First-principles data

According to PBEsol+DMFT, AlTiO₃ (R3̄) has a γel of 22.990 mJ/(mol K²).
According to PBEsol+DMFT, B2 AlFe (-2% uniaxial strain along [110]) has a γel of 11.296 mJ/(mol K²).
At the PBEsol+DMFT level, CrTa₇ (I4/mmm) shows a γel of 25.208 mJ/(mol K²).
At the PBEsol+DMFT level, HfZrVN2 (Cm) shows a γel of 5.835 mJ/(mol K²).
According to PBEsol+DMFT, Ru3Pt (Pm-3m) has a γel of 12.936 mJ/(mol K²).
At the PBEsol+DMFT level, CuAgCo₂ (Cm) shows a γel of 86.12 mJ/(mol K²).
At the PBEsol+DMFT level, Co6Ga4Sn3Ge (C2) shows a γel of 42.01 mJ/(mol K²).
According to PBEsol+DMFT, HfRu2Cd (P4/mmm) has a γel of 19.764 mJ/(mol K²).
At the PBEsol+DMFT level, Ir₃Nb (Pm3̄m) shows a γel of 3.428 mJ/(mol K²).
According to PBEsol+DMFT, Co₂SrSiGe (I4mm) has a γel of 5.565 mJ/(mol K²).
At the PBEsol+DMFT level, B19 PtTi shows a γel of 5.700 mJ/(mol K²).
According to PBEsol+DMFT, Rh₂AlSc (Fm3̄m) has a γel of 1.304 mJ/(mol K²).
According to PBEsol+DMFT, Co₃Ge₂ (R3̄m) has a γel of 25.950 mJ/(mol K²).
According to PBEsol+DMFT, TiYSe (P4/nmm) has a γel of 14.967 mJ/(mol K²).
According to PBEsol+DMFT, Mo₂WTaN₄ (P3̄m1) (at 12 GPa) has a γel of 6.736 mJ/(mol K²).
At the PBEsol+DMFT level, CoRh2Pt (I-4m2) shows a γel of 37.856 mJ/(mol K²).
At the PBEsol+DMFT level, GaMo₂C (C2/m) shows a γel of 10.596 mJ/(mol K²).
At the PBEsol+DMFT level, Ni₂Sc₂Si (Immm) (-2.25% biaxial strain in the (001) plane) shows a γel of 11.850 mJ/(mol K²).
According to PBEsol+DMFT, GaHfCo₂ (P4/mmm) (+1.5% biaxial strain in the (001) plane) has a γel of 14.136 mJ/(mol K²).
At the PBEsol+DMFT level, Fe₅ZrSc₄ (P4/mmm) (at 2 GPa) shows a γel of 89.62 mJ/(mol K²).
At the PBEsol+DMFT level, Cu₂PrLaO₆ (R3̄) (2 + 2 superlattice) shows a γel of 6.78 mJ/(mol K²).
At the PBEsol+DMFT level, a (100) slab of CoMoP (Pnma) (5.7 Å film) shows a γel of 7.923 mJ/(mol K²).
At the PBEsol+DMFT level, a (112̄0) slab of Ni₂Co₃Ir (P3m1) (3.8 Å film) shows a γel of 168.66 mJ/(mol K²).
In experiments on VN (Fm-3m), the Sommerfeld coefficient is 8.6 mJ/(mol K²) (B1, low-temperature specific heat). At the PBEsol+DMFT level, δ-VN shows a γel of 5.624 mJ/(mol K²).
According to PBEsol+DMFT, a (001) slab of Cu₂Co (P2/m) (6.2 Å film) has a γel of 60.78 mJ/(mol K²).
According to PBEsol+DMFT, TaVSi2As2 (P4mm) (+3.6% biaxial strain in the (110) plane, other dimensions held) has a γel of 4.098 mJ/(mol K²).
According to PBEsol+DMFT, a (110) slab of Al₂Ag₂Co (I4mm) (14.6 Å film) has a γel of 16.850 mJ/(mol K²).
At the PBEsol+DMFT level, SnAlFe (I4mm) shows a γel of 33.36 mJ/(mol K²).
According to PBEsol+DMFT, Ti2FeIr2PdZnGa (I212121) (-2.4% uniaxial strain along [100]) has a γel of 13.136 mJ/(mol K²).
According to PBEsol+DMFT, PtPdCo (Imm2) has a γel of 61.47 mJ/(mol K²).
At the PBEsol+DMFT level, a (101̄0) slab of HP-SnPdLa (6.6 Å film) shows a γel of 7.281 mJ/(mol K²).
According to PBEsol+DMFT, Mn₂As (F4̄3m) has a γel of 16.608 mJ/(mol K²).